Q: What does DFT (r2SCAN) give for RuCu$_5$ [P4/mmm, #123]?
A: The conventional cell volume (Z = 1) is 71.20 Å³.

Task: estimate the DFT (r2SCAN) result for Y$_{11}$N$_{13}$ [P4/mmm, #123].
Answer: cell volume V 366.7 Å³ and number of formula units Z 1

Q: What does DFT (r2SCAN) give for W$_2$Co$_3$Rh$_3$ [P$\bar{6}$m2, #187]?
A: The cell volume V is 104.2 Å³ and the number of formula units Z is 1.

Task: estimate the r²SCAN+U result for PbCoF$_8$ [Cmmm, #65].
Answer: cell volume V 265.4 Å³ and number of atoms in the cell 20

Q: What does r²SCAN+SOC give for ordered Ta$_{0.5}$Nb$_{0.5}$Au$_4$ [Cmmm, #65]?
A: The unit cell volume (20 atoms) is 347.1 Å³.

Task: estimate the r²SCAN+rVV10 result for YbIn2 [P63/mmc].
Answer: unit cell volume (6 atoms) 153.7 Å³

Task: estimate the DFT (LDA) result for Cr$_3$AlN [Pm$\bar{3}$m, #221].
Answer: cell volume 52.67 Å³ and number of formula units Z 1

Task: estimate the r²SCAN+rVV10 result for HfSn$_2$S$_4$Se$_2$ [P$\bar{3}$m1, #164].
Answer: volume of the conventional unit cell (9 atoms) 215.4 Å³

Task: estimate the DFT (PBE) result for ZrVAs [Pnma].
Answer: volume of the conventional unit cell (Z = 4) 199.7 Å³

Task: estimate the optB88-vdW result for LiInSSe [I2$_1$2$_1$2$_1$, #24].
Answer: volume of the conventional unit cell 399.2 Å³ and number of atoms in the cell 16

Q: What does DFT (PBE) give for B2 NiAl [Pm-3m]?
A: The cell volume (2 atoms) is 24.20 Å³.

Q: What does PBEsol+D3 give for BiInS$_3$ [R3c, #161]?
A: The conventional cell volume (hexagonal axes, Z = 6) is 714.4 Å³.

Task: estimate the DFT (r2SCAN) result for Hg$_3$Zn$_3$Se$_4$Te$_2$ [P3m1, #156].
Answer: unit-cell volume (12 atoms) 336.0 Å³

Q: What does r²SCAN+U give for ZrVO$_3$(PO$_4$) [R3m, #160]?
A: The cell volume V (hexagonal axes, Z = 3) is 542.7 Å³.

Task: estimate the CHGNet 0.3.0 (machine-learned potential) result for MoP [P$\bar{6}$m2, #187].
Answer: volume of the unit cell (Z = 1) 29.18 Å³

Q: What does DFT (r2SCAN) give for K$_2$TeBr$_4$ [P4/mmm, #123]?
A: The unit cell volume (Z = 1) is 259.5 Å³.

Task: estimate the MACE-MPA-0 (machine-learned potential) result for MgAl [Fd$\bar{3}$m, #227].
Answer: unit cell volume (32 atoms) 622.8 Å³ and volume per atom 19.46 Å³

Task: estimate the DFT (r2SCAN) result for SrCaZr2O6 [Cmmm].
Answer: conventional cell volume 271.8 Å³ and number of formula units Z 2

Task: estimate the DFT (PBE) result for AgCu$_2$In [F$\bar{4}$3m, #216].
Answer: volume of the conventional unit cell (16 atoms) 256.9 Å³

Task: estimate the HSEsol result for TaMo$_5$ [Cmmm, #65].
Answer: unit cell volume 185.9 Å³ and number of formula units Z 2

Q: What does DFT (r2SCAN) give for MnFeSi2 [Fm-3m]?
A: The cell volume V (Z = 4) is 167.6 Å³.

Task: estimate the r²SCAN-L result for GaAl2BP4 [P3m1].
Answer: unit cell volume (8 atoms) 145.6 Å³ and volume per atom 18.20 Å³

Task: estimate the r²SCAN+rVV10 result for ordered MnAl$_{0.5}$In$_{0.5}$ [P4/mmm, #123].
Answer: unit-cell volume 63.69 Å³ and number of atoms in the cell 4

Q: What does r²SCAN+SOC give for In$_2$Al$_5$As$_5$Sb$_2$ [R3m, #160]?
A: The unit cell volume (hexagonal axes) is 1096 Å³ and the number of formula units Z is 3.